elpasolite Cs2NaYbBr6 was studied in r²SCAN+rVV10, where its net spin moment equals 0.00 μB/atom.
Within r²SCAN+rVV10, KPbAcCl6 in P42nm is found to have a n(Ac 5f) per atom summed over filled states of 0.4, an occupied Ac 5f band centre relative to the VBM of -1.18 eV, a n(Cl 3p) per atom summed over filled states of 5.5 and an occupied Cl 3p band centre relative to the VBM of -1.35 eV.
Within r²SCAN+rVV10, I4/mmm K2HgO2(110) on C2/c Ta2O5(100) is found to have an interface separation energy of 1.40 J m-2, a minimum atom–atom distance between film and substrate of 2.17 angstrom and an interface dipole Δ of -3.03 eV.
Within r²SCAN and r²SCAN+rVV10, BiAs2S4 in P1, triclinic (remark: signs depend on the cell's orientation) is found to have an EO coefficient r61 of -4.53 pm/V, an EO coefficient r32 of 3.97 pm/V, an EO coefficient r21 of -2.85 pm/V, an EO coefficient r13 of -2.59 pm/V, an EO coefficient r23 of 2.06 pm/V and an EO coefficient r53 of -1.67 pm/V.
Within r2SCAN meta-GGA, Ba2Zn4In3Ga in P-4m2, tetragonal (remark: metallic, and in good metals electrons carry most of the heat) is found to have a bulk-to-shear modulus ratio of 2.09, a longitudinal acoustic velocity of 3.47 km s⁻¹, a shear sound velocity of 1.88 km s⁻¹, an average acoustic velocity of 2.10 km s⁻¹, a Debye characteristic temperature of 214 K and a minimum lattice thermal conductivity of 0.47 W m-1 K-1.
Within HSE06 hybrid DFT, MgBeSe2 in I-42d, tetragonal is found to have a calculated direct band gap of 3.62 eV.
Within r²SCAN+rVV10, cubic Na2Se(111)/trigonal BaMg2Bi2(0001), fit 2 is found to have an interface separation energy of 0.554 J m-2, a minimum atom–atom distance between film and substrate of 2.59 angstrom and an interface dipole Δ of -1.39 eV.
BaSc2Si3O10 in P21/m was studied in r2SCAN meta-GGA, where its energy above the convex hull equals 0.0 meV per atom, its cohesive energy per atom equals 6.67 eV atom⁻¹ and its ρ equals 3.93 g/cm^3.
Cs3RbCu2F9 in P-3m1, trigonal was studied in r2SCAN meta-GGA, where its energy above the convex hull equals 47 meV per atom, its cohesive energy per atom equals 3.69 eV atom⁻¹ and its ρ equals 5.01 g/cm^3.
BaCa5Ag2 in Immm, orthorhombic was studied in r2SCAN meta-GGA, where its mean Ba Bader volume equals 39.6 Å^3, its mean Ca Bader volume equals 24.2 Å^3 and its mean Ag Bader volume equals 61.9 Å^3.
Within LAK, wolframite indium tantalate in P2/c, monoclinic is found to have a single-crystal elastic constant C33 of 312 GPa, a single-crystal elastic constant C44 of 81.9 GPa and a single-crystal elastic constant C66 of 71.0 GPa.
K3Ce3InS8 in R-3m, rhombohedral was studied in r²SCAN+rVV10, where its V/N equals 28.3 Å^3/atom.
Sc4SbTe2Se in P2/m, monoclinic was studied in r2SCAN meta-GGA, where its bare Drude plasma energy equals 3.24 eV, its minimum unscreened ħω_p over polarizations equals 2.72 eV, its energy of the lowest plasmon mode equals 16.55 eV, its solar absorptance α_s (opaque) equals 58 %, its VLT (10 nm film) equals 50 % and its hyperbolic spectral bandwidth Δ(ħω) equals 0.00 eV.
Within r²SCAN+U, SrV2F6 in P-31m is found to have a bulk-to-shear modulus ratio of 3.43, a longitudinal acoustic velocity of 5.12 km s⁻¹, a shear sound velocity of 2.35 km s⁻¹, an average acoustic velocity of 2.64 km s⁻¹, a Debye characteristic temperature of 320 K and a minimum lattice thermal conductivity of 0.91 W m-1 K-1.
Fe2Pd4Pt3 in C2/m, monoclinic was studied in r2SCAN meta-GGA, where its elastic constant C11 equals 302 GPa, its elastic constant C12 equals 182 GPa, its elastic constant C13 equals 147 GPa, its elastic constant C22 equals 256 GPa, its elastic constant C23 equals 184 GPa and its elastic constant C33 equals 303 GPa.
Within r2SCAN meta-GGA, EuHg2 in P6/mmm, hexagonal is found to have a net spin moment of 0.00 μB/atom.